Computed values

Si on V's site in CaV2O6 (C2/m) was studied in r2SCAN with HSE06 band edges (remark: further charges may be stable), where its ZPL (e⁻ capture at q = 0) equals 2.32 eV, its lattice relaxation energy for electron capture by the 0 charge state equals 1.12 eV, its avg. phonon energy (e⁻ capture at q = 0) equals 65 meV, its Huang–Rhys factor S (lower bound, electron capture, q = 0) equals 17.2, its classical ΔE_b for nonradiative electron capture at charge 0 equals 0.32 eV and its peak emission energy E_em for electron capture at charge 0 (if radiative) equals 1.20 eV.
V_S in ordered SrSe₀.₂₅S₀.₇₅ (C2/m, No. 12) (Wyckoff 2d, x = 0, y = 0.5, z = 0.5) was studied in r2SCAN+rVV10 with HSE06 band edges (remark: further charges may be stable), where its ZPL (e⁻ capture at q = +2) equals 1.75 eV and its avg. phonon energy (e⁻ capture at q = +2) equals 20 meV.
Interstitial Mg in corundum-type Mg4Ta2O9 (P-3c1) was studied in HSE06 (remark: further charges may be stable), where its zero-phonon line (ZPL) for hole capture at q = +1 equals 5.09 eV, its relaxation energy for hole capture in charge state +1 equals 1.27 eV, its average phonon energy for hole capture in charge state +1 equals 73 meV, its lower limit on the Huang–Rhys factor for hole capture by a center of charge +1 equals 17.4, its classical activation energy for non-radiative capture of a hole by the defect with charge +1 equals 2.85 eV and its E_em (radiative h⁺ capture, initial charge +1) equals 3.81 eV.
Within r2SCAN with HSE06 band edges, Znᵢ in rock-salt MgO (remark: further charges may be stable) is found to have a zero-phonon line (ZPL) for hole capture at q = +1 of 5.37 eV, a relaxation energy for hole capture in charge state +1 of 1.15 eV, an average phonon energy for hole capture in charge state +1 of 80 meV, a lower limit on the Huang–Rhys factor for hole capture by a center of charge +1 of 14.4, a classical activation energy for non-radiative capture of a hole by the defect with charge +1 of 3.88 eV and an E_em (radiative h⁺ capture, initial charge +1) of 4.22 eV.
O on N's site in LiSi2N3 (Cmc21) (site 4a at 0 0.23 0.57) was studied in r2SCAN with HSE06 band edges, where its zero-phonon line (ZPL) for hole capture at q = -1 equals 4.40 eV, its relaxation energy for hole capture in charge state -1 equals 1.73 eV, its average phonon energy for hole capture in charge state -1 equals 76 meV, its lower limit on the Huang–Rhys factor for hole capture by a center of charge -1 equals 22.6, its classical activation energy for non-radiative capture of a hole by the defect with charge -1 equals 1.04 eV and its E_em (radiative h⁺ capture, initial charge -1) equals 2.68 eV.
Within r2SCAN with HSE06 band edges, Tb_Hf in GeHf₃O₈ (I-42m, No. 121) (site at 0 0 0, multiplicity 2, Wyckoff letter a) is found to have a ZPL (e⁻ capture at q = 0) of 5.63 eV, a lattice relaxation energy for electron capture by the 0 charge state of 1.15 eV, an avg. phonon energy (e⁻ capture at q = 0) of 48 meV, a Huang–Rhys factor S (lower bound, electron capture, q = 0) of 23.8, a classical ΔE_b for nonradiative electron capture at charge 0 of 4.35 eV and a peak emission energy E_em for electron capture at charge 0 (if radiative) of 4.48 eV.
Within HSE06, Cuᵢ in rutile F₂Mg is found to have a ZPL (e⁻ capture at q = +2) of 5.99 eV, a lattice relaxation energy for electron capture by the +2 charge state of 2.17 eV, an avg. phonon energy (e⁻ capture at q = +2) of 62 meV, a Huang–Rhys factor S (lower bound, electron capture, q = +2) of 34.8, a classical ΔE_b for nonradiative electron capture at charge +2 of 1.69 eV and a peak emission energy E_em for electron capture at charge +2 (if radiative) of 3.82 eV.
V on Ga's site in CuAu-ordered GaAlN2 (P-4m2) was studied in r2SCAN with HSE06 band edges, where its zero-phonon line (ZPL) for hole capture at q = 0 equals 2.37 eV, its relaxation energy for hole capture in charge state 0 equals 0.76 eV, its average phonon energy for hole capture in charge state 0 equals 80 meV, its lower limit on the Huang–Rhys factor for hole capture by a center of charge 0 equals 9.5, its classical activation energy for non-radiative capture of a hole by the defect with charge 0 equals 0.86 eV and its E_em (radiative h⁺ capture, initial charge 0) equals 1.61 eV.
V_S in Cu₂Ga₂S₃Se (C2, No. 5) (multiplicity 4, Wyckoff letter c, fractional position 0.25, 0.24, 0.25) was studied in r2SCAN with HSE06 band edges (remark: further charges may be stable), where its zero-phonon line (ZPL) for hole capture at q = -1 equals 1.46 eV, its relaxation energy for hole capture in charge state -1 equals 0.32 eV, its average phonon energy for hole capture in charge state -1 equals 17 meV, its classical activation energy for non-radiative capture of a hole by the defect with charge -1 equals 1.02 eV, its E_em (radiative h⁺ capture, initial charge -1) equals 1.14 eV and its PL band width W(300 K) for hole capture by the -1 state equals 0.31 eV.
Within r2SCAN with HSE06 band edges, V_Ta in AlO₄Ta (I4₁md, No. 109) (remark: further charges may be stable) is found to have a zero-phonon line (ZPL) for hole capture at q = -4 of 2.29 eV, a relaxation energy for hole capture in charge state -4 of 1.04 eV, an average phonon energy for hole capture in charge state -4 of 60 meV, a lower limit on the Huang–Rhys factor for hole capture by a center of charge -4 of 17.4, a classical activation energy for non-radiative capture of a hole by the defect with charge -4 of 0.37 eV and an E_em (radiative h⁺ capture, initial charge -4) of 1.25 eV.
Within r2SCAN with HSE06 band edges, Fᵢ in Cs₂F₆Hf (P-3m1, No. 164) (remark: further charges may be stable) is found to have a ZPL (e⁻ capture at q = 0) of 5.28 eV, a lattice relaxation energy for electron capture by the 0 charge state of 2.39 eV, an avg. phonon energy (e⁻ capture at q = 0) of 59 meV, a Huang–Rhys factor S (lower bound, electron capture, q = 0) of 40.5, a classical ΔE_b for nonradiative electron capture at charge 0 of 0.87 eV and a peak emission energy E_em for electron capture at charge 0 (if radiative) of 2.88 eV.
Within r2SCAN with HSE06 band edges, Si vacancy in 21R-SiC (R3m) (site 3a at 0 0 0.62) is found to have a zero-phonon line (ZPL) for hole capture at q = +1 of 1.50 eV, a relaxation energy for hole capture in charge state +1 of 0.26 eV, an average phonon energy for hole capture in charge state +1 of 94 meV, a lower limit on the Huang–Rhys factor for hole capture by a center of charge +1 of 2.8, a classical activation energy for non-radiative capture of a hole by the defect with charge +1 of 1.47 eV and an E_em (radiative h⁺ capture, initial charge +1) of 1.24 eV.
Within r2SCAN with HSE06 band edges, V_In in BaIn₂O₄ (P2₁/m, No. 11) (site multiplicity 2, Wyckoff letter e, coordinates 0.84 0.25 0.89) is found to have a ZPL (e⁻ capture at q = -2) of 1.88 eV, a lattice relaxation energy for electron capture by the -2 charge state of 0.94 eV, an avg. phonon energy (e⁻ capture at q = -2) of 41 meV, a Huang–Rhys factor S (lower bound, electron capture, q = -2) of 22.8, a classical ΔE_b for nonradiative electron capture at charge -2 of 0.23 eV and a peak emission energy E_em for electron capture at charge -2 (if radiative) of 0.94 eV.
V_Ta in Ag₂O₁₁Ta₄ (R-3c, No. 167) (Wyck. 6b, frac. coords. 0 0 0) was studied in r2SCAN with HSE06 band edges, where its ZPL (e⁻ capture at q = -4) equals 2.56 eV, its lattice relaxation energy for electron capture by the -4 charge state equals 0.81 eV, its avg. phonon energy (e⁻ capture at q = -4) equals 64 meV, its Huang–Rhys factor S (lower bound, electron capture, q = -4) equals 12.6, its classical ΔE_b for nonradiative electron capture at charge -4 equals 0.95 eV and its peak emission energy E_em for electron capture at charge -4 (if radiative) equals 1.75 eV.
Tb_Ca in titanite-type AlCaO₅Ta was studied in r2SCAN with HSE06 band edges (remark: further charges may be stable), where its zero-phonon line (ZPL) for hole capture at q = 0 equals 4.80 eV, its relaxation energy for hole capture in charge state 0 equals 1.06 eV, its average phonon energy for hole capture in charge state 0 equals 84 meV, its classical activation energy for non-radiative capture of a hole by the defect with charge 0 equals 3.30 eV, its E_em (radiative h⁺ capture, initial charge 0) equals 3.74 eV and its PL band width W(300 K) for hole capture by the 0 state equals 0.73 eV.
V_Se in Ba₂OSe (Pmn2₁, No. 31) was studied in r2SCAN+rVV10 with HSE06 band edges (remark: further charges may be stable), where its zero-phonon line (ZPL) for hole capture at q = +1 equals 1.47 eV, its relaxation energy for hole capture in charge state +1 equals 0.57 eV, its average phonon energy for hole capture in charge state +1 equals 25 meV, its lower limit on the Huang–Rhys factor for hole capture by a center of charge +1 equals 23.3, its classical activation energy for non-radiative capture of a hole by the defect with charge +1 equals 0.35 eV and its E_em (radiative h⁺ capture, initial charge +1) equals 0.90 eV.
Within r2SCAN with HSE06 band edges, F_O in O₂Ti(B) (C2/m, No. 12) (4i Wyckoff site with reduced coordinates (0.13, 0, 0.5)) (remark: further charges may be stable) is found to have a zero-phonon line (ZPL) for hole capture at q = 0 of 3.85 eV, a relaxation energy for hole capture in charge state 0 of 0.71 eV, an average phonon energy for hole capture in charge state 0 of 93 meV, a lower limit on the Huang–Rhys factor for hole capture by a center of charge 0 of 7.7, a classical activation energy for non-radiative capture of a hole by the defect with charge 0 of 3.45 eV and an E_em (radiative h⁺ capture, initial charge 0) of 3.13 eV.
Within r2SCAN with HSE06 band edges, Ti_Mg in ordered inverse spinel Mg₂O₄Ti (site at 0 0.25 0, multiplicity 4, Wyckoff letter a) is found to have a zero-phonon line (ZPL) for hole capture at q = +1 of 3.79 eV, a relaxation energy for hole capture in charge state +1 of 0.87 eV, an average phonon energy for hole capture in charge state +1 of 76 meV, a lower limit on the Huang–Rhys factor for hole capture by a center of charge +1 of 11.4, a classical activation energy for non-radiative capture of a hole by the defect with charge +1 of 2.44 eV and an E_em (radiative h⁺ capture, initial charge +1) of 2.92 eV.
Within r2SCAN with HSE06 band edges, In_Sn in Ga₄O₇Sn (Pmn2₁, No. 31) is found to have a zero-phonon line (ZPL) for hole capture at q = -1 of 2.16 eV, a relaxation energy for hole capture in charge state -1 of 1.01 eV, an average phonon energy for hole capture in charge state -1 of 43 meV, a lower limit on the Huang–Rhys factor for hole capture by a center of charge -1 of 23.2, a classical activation energy for non-radiative capture of a hole by the defect with charge -1 of 0.33 eV and an E_em (radiative h⁺ capture, initial charge -1) of 1.15 eV.
Within r2SCAN with HSE06 band edges, Mg_Nd in FNa₅Nd₄O₁₆Si₄ (I-4, No. 82) (remark: further charges may be stable) is found to have a ZPL (e⁻ capture at q = 0) of 4.41 eV, a lattice relaxation energy for electron capture by the 0 charge state of 1.52 eV, an avg. phonon energy (e⁻ capture at q = 0) of 64 meV, a Huang–Rhys factor S (lower bound, electron capture, q = 0) of 23.5, a classical ΔE_b for nonradiative electron capture at charge 0 of 1.38 eV and a peak emission energy E_em for electron capture at charge 0 (if radiative) of 2.89 eV.
Within r2SCAN+rVV10 with HSE06 band edges, Sn vacancy in Zn2SnSe4 (I-4) (remark: further charges may be stable) is found to have a zero-phonon line (ZPL) for hole capture at q = 0 of 1.03 eV, a relaxation energy for hole capture in charge state 0 of 0.45 eV, an E_em (radiative h⁺ capture, initial charge 0) of 0.57 eV and a PL band width W(300 K) for hole capture by the 0 state of 0.37 eV.
Al_Zr in As₆O₂₄SrZr₄ (R-3, No. 148) (multiplicity 6, Wyckoff letter c, fractional position 0, 0, 0.15) was studied in r2SCAN with HSE06 band edges (remark: further charges may be stable), where its ZPL (e⁻ capture at q = 0) equals 4.61 eV, its lattice relaxation energy for electron capture by the 0 charge state equals 1.66 eV, its avg. phonon energy (e⁻ capture at q = 0) equals 66 meV, its Huang–Rhys factor S (lower bound, electron capture, q = 0) equals 25.2, its classical ΔE_b for nonradiative electron capture at charge 0 equals 1.31 eV and its peak emission energy E_em for electron capture at charge 0 (if radiative) equals 2.95 eV.
Within HSE06, Tiᵢ in B-O₅Ta₂ (remark: further charges may be stable) is found to have a zero-phonon line (ZPL) for hole capture at q = +3 of 3.29 eV, a relaxation energy for hole capture in charge state +3 of 1.24 eV, an average phonon energy for hole capture in charge state +3 of 74 meV, a lower limit on the Huang–Rhys factor for hole capture by a center of charge +3 of 16.9, a classical activation energy for non-radiative capture of a hole by the defect with charge +3 of 0.85 eV and an E_em (radiative h⁺ capture, initial charge +3) of 2.05 eV.
V on Tb's site in Tb3ONSe2 (C2/m) (site 4i at 0.39 0 0.06) was studied in r2SCAN with HSE06 band edges (remark: further charges may be stable), where its ZPL (e⁻ capture at q = +2) equals 1.75 eV, its lattice relaxation energy for electron capture by the +2 charge state equals 0.85 eV, its avg. phonon energy (e⁻ capture at q = +2) equals 70 meV, its Huang–Rhys factor S (lower bound, electron capture, q = +2) equals 12.2 and its peak emission energy E_em for electron capture at charge +2 (if radiative) equals 0.90 eV.